Computed values

r²SCAN run on TiNi3 [Fm-3m] finished: near-Fermi-level density of states (DOS, window half-width ≈ 0.2 eV) = 0.817 states/eV per atom, mean carrier speed at the Fermi energy = 2.630 10⁵ m/s